Computed values

A Bi_Hf center in a-HfSiO4 (averaged over sites) was studied in HSE06 (remark: this method failed its lab check; a learned potential made the glass; only 2 of 6 sites gave a value), where its effective correlation energy U for charge state 0 equals -0.44 eV and its effective correlation energy U for charge state -1 equals 4.12 eV.

A H_i center in a-Si4N2O5 (averaged over sites) was studied in HSE06 (remark: this method failed its lab check in oxides; a learned potential made the glass; HSE06 spreads holes too much in silica; only 2 of 6 sites gave a value), where its effective correlation energy U for charge state 0 equals -1.92 eV.

An O_i center in a-Ga2O3 (averaged over sites) was studied in HSE06 (remark: this method failed its lab check; a learned potential made the glass), where its effective correlation energy U for charge state 0 equals 1.10 eV and its effective correlation energy U for charge state -1 equals -0.69 eV.